First-principles data

* BiOS [I4/mmm], conduction electrons: r²SCAN with spin–orbit coupling (remark: The undoped crystal's own electrons and holes change the coefficient by 10 μV/K or more up to 10¹⁸ per cm³ at 600 K and up to 10¹⁹ at 900 K, and the second set's often at heavier doping and lower temperature too. Those values hang on the gap, and on giving electrons and holes the same relaxation time. r2SCAN usually makes a gap too narrow. HSE06 gives these bands a gap of 0.92 eV) largest ratio of power factor to scattering time at 300 K 3.9 ×10¹⁰ W/(m K² s), largest ratio of power factor to scattering time at 600 K 9.6 ×10¹⁰ W/(m K² s), largest ratio of power factor to scattering time at 900 K 17 ×10¹⁰ W/(m K² s)
* Sr4Bi6Se13 [P2_1/m]: r²SCAN+rVV10 electron effective mass along [010] 0.10 mₑ, effective electron mass in the a direction 0.18 mₑ, effective mass of electrons along the crystallographic c axis 46 mₑ
* Nb2Co2Al [P4/mbm]: r²SCAN with spin–orbit coupling cobalt orbital moment m_orb for S ∥ c 0.039 Bohr magnetons, local orbital moment on Co for spin quantisation along the a axis 0.039 Bohr magnetons
* Cu2S [Pn-3m]: r²SCAN lowest optical phonon frequency at Γ (imaginary shown as negative) -26.91 cm-1